Simulation summary

A H_i-P_Si pair in zircon-type ZrSiO4 was studied in HSE06 (remark: shallow levels aren't counted), where its most positive stable net charge equals 2 e and its min. stable charge state equals -2 e.

Within r²SCAN, the Ba3Sc4O9 (02-27) surface (space group R-3m) (top layer Ba (out of Ba3Sc4O9), then Ba2Sc4O9 (out of Ba3Sc4O9) and Ba3Sc4O9, from the bulk band edges) is found to have a VBM depth below vacuum of 3.7 eV.

Within r²SCAN, HfTi4Sn (space group P6/mmm) (remark: metallic, and in good metals electrons carry most of the heat) is found to have a K/μ of 1.72, a v_l of 5.15 km s⁻¹, a speed of sound (transverse waves) of 2.94 km s⁻¹, an average sound speed v_avg of 3.27 km s⁻¹, a Debye temperature of 368 K and a κ_L,min of 0.87 W/(m·K).

Cs3CeBi2Se6 (space group C2/m) was studied in r2SCAN+rVV10, where its m*_DOS (electrons) equals 1.0 m0, its effective DOS N_c (T = 300 K) equals 2.6e+19 cm⁻³, its ΔE to next CB (same spin) equals 0.16 eV, its E_CBM(opposite spin) − E_CBM equals 0.00 eV, its m_h* (DOS) equals 20 m0 and its N_v at 300 K equals 2.2e+21 cm⁻³.